| formula | space group | case | theory | result |
|---|---|---|---|---|
| hexagonal PdSn | P6<sub>3</sub>/mmc, hexagonal | lattice parameters set to AuSn values | hybrid DFT (HSE06) | lowest optical phonon at the zone centre (negative if imaginary) 61.63 cm⁻¹ |
| trigonal Ni<sub>2</sub>Ga<sub>2</sub>Pb | P-3m1, trigonal | - | DFT (PBEsol) | lowest optical phonon at the zone centre (negative if imaginary) 77.34 cm⁻¹ |
| tetragonal Cu<sub>2</sub>InGaTe<sub>4</sub> | I-42m, tetragonal | - | DFT (PBEsol) | lowest optical phonon at the zone centre (negative if imaginary) 47.96 cm⁻¹; mean lattice thermal conductivity at 300 K 9.338 W/(m K); lattice thermal conductivity along the c axis at 300 K 8.633 W/(m K); mean lattice thermal conductivity at 300 K with a single isotope of each element 9.505 W/(m K) |
| AlB2N3 | Cmc21 | +3% biaxial strain in the (001) plane | DFT (PBEsol) | lowest optical phonon at the zone centre (negative if imaginary) 205.2 cm⁻¹; mean lattice thermal conductivity at 300 K 66.75 W/(m K); mean lattice thermal conductivity at 300 K with a single isotope of each element 68.79 W/(m K) |